DFT results

At the r2SCAN level, monoclinic Ce3As2N2 (C2/m, no. 12) shows a magnetic moment of 0.00 μB per formula unit.
According to r2SCAN, hexagonal manganese diphosphide (MnP2) (P6/mmm, no. 191) (remark: not the ground state) has a magnetic moment of 0.00 μB per formula unit.
According to HSEsol, orthorhombic KAlS2 (P2_12_12_1, no. 19) has a magnetic moment of 0.00 μB per formula unit.
At the r2SCAN level, rhombohedral RbKAu2 (R-3m, no. 166) shows a magnetic moment of 0.00 μB per formula unit.
At the PBE+rVV10L level, tetragonal Co6PtNi (P4/mmm, no. 123) (remark: another spin order may be lower) shows a magnetic moment of 11.17 μB per formula unit.
According to r2SCAN, orthorhombic palladium(II) chloride (PdCl2) (Pnnm, no. 58) has a magnetic moment of 0.00 μB per formula unit.
According to r2SCANh, HgSi2O5 (C2) has a magnetic moment of 0.00 μB per formula unit.
According to r2SCAN, tetragonal Pb16PdTi15O48 (I4mm, no. 107) has a magnetic moment of 0.00 μB per formula unit.
At the PBEsol level, triclinic Ti7WO16 (P1, no. 1) (remark: another spin order may be lower) shows a magnetic moment of 1.37 μB per formula unit.
According to PBEsol, Sr2CoReO6 (I4/m) (remark: other calculations of this phase find no net moment) has a magnetic moment of 2.00 μB per formula unit.
According to rev-vdW-DF2, tetragonal LiPbO(OH) (P4/nmm, no. 129) has a magnetic moment of 0.00 μB per formula unit.
According to r2SCAN, cubic RuPtBe2 (Fm-3m, no. 225) has a magnetic moment of 0.00 μB per formula unit.
At the r2SCAN+rVV10 level, Mg4ON2 (Fd-3m) shows a magnetic moment of 0.00 μB per formula unit.
At the LDA level, cubic YCu2Ga (Fm-3m, no. 225) shows a magnetic moment of 0.00 μB per formula unit.
According to r2SCAN, tetragonal U2OsC2 (I4/mmm, no. 139) has a magnetic moment of 0.00 μB per formula unit.
According to r2SCAN+rVV10, trigonal AgZn2InSe4 (P3m1, no. 156) has a magnetic moment of 0.00 μB per formula unit.
According to HSEsol, trigonal Li2SnSe2 (P-3m1, no. 164) has a magnetic moment of 0.00 μB per formula unit.
According to r2SCAN, trigonal NaSrCu (P-3m1, no. 164) has a magnetic moment of 0.00 μB per formula unit.
At the r2SCAN+U level, rhombohedral NiReF6 (R-3, no. 148) shows a magnetic moment of 1.00 μB per formula unit.
According to r2SCAN, monoclinic Fe3Ni7 (C2/m, no. 12) has a magnetic moment of 14.13 μB per formula unit.
At the r2SCAN level, tetragonal HfGeAs (P4/nmm, no. 129) shows a magnetic moment of 0.00 μB per formula unit.
According to r2SCAN+rVV10, orthorhombic CsHfZrTi4GaSi9Te2 (Pmm2, no. 25) has a magnetic moment of 0.00 μB per formula unit.
According to r2SCAN+rVV10, tetragonal CaTl5PbH (P4/nmm, no. 129) has a magnetic moment of 0.00 μB per formula unit.
According to r2SCAN, tetragonal MnFe7 (I4/mmm, no. 139) has a magnetic moment of 22.35 μB per formula unit.
According to r2SCAN, cubic CaY2O4 (Fd-3m, no. 227) has a magnetic moment of 0.00 μB per formula unit.
At the r2SCAN level, BaCu3Si (Pmma) shows a magnetic moment of 0.00 μB per formula unit.
According to HSE06, monoclinic KLa2NbO6 (C2/m, no. 12) has a magnetic moment of 0.00 μB per formula unit.
At the PBE level, tetragonal ThNi2 (I4/mmm, no. 139) shows a magnetic moment of 0.00 μB per formula unit.
According to r2SCAN, AlHf4N5 (P3m1) has a magnetic moment of 0.00 μB per formula unit.
According to r2SCAN+U, monoclinic Mg3VO4 (P2/c, no. 13) has a magnetic moment of 0.00 μB per formula unit.
At the r2SCAN level, orthorhombic Mn4GaGe (Cmcm, no. 63) (remark: another spin order may be lower) shows a magnetic moment of 14.30 μB per formula unit.
According to r2SCAN, SrZn2 (Imma) has a magnetic moment of 0.00 μB per formula unit.